DFT results

* ZnGa4 in P4/mcc: a learned potential, harmonic, on a structure that the potential relaxed and DFT didn't ratio of the lowest phonon gap's upper edge to its lower (1 if there is no gap) by a learned potential 1, zero-point energy by a learned potential 18.2 meV per atom, vibrational entropy at 298 K by a learned potential 236.5 J/(mol K)
* KTh2Se6 in Immm: PBEsol, quasi-harmonic to first order, at constant pressure heat capacity at constant pressure at 300 K by PBEsol 222.3 J/(mol K)
* Na2Mg5Cu4 in I4/mmm, element: Na: a learned potential, harmonic, on a structure that the potential relaxed and DFT didn't ratio of the lowest phonon gap's upper edge to its lower (1 if there is no gap) by a learned potential 1, zero-point energy by a learned potential 29.0 meV per atom, vibrational entropy at 298 K by a learned potential 395 J/(mol K), mean frequency of Na's vibrations by a learned potential 118 cm⁻¹
* Zr5Pd3H in P6_3/mcm: a learned potential, quasi-harmonic to first order, at constant pressure, on a structure that the potential relaxed and DFT didn't heat capacity at constant pressure at 300 K by a learned potential 213.3 J/(mol K)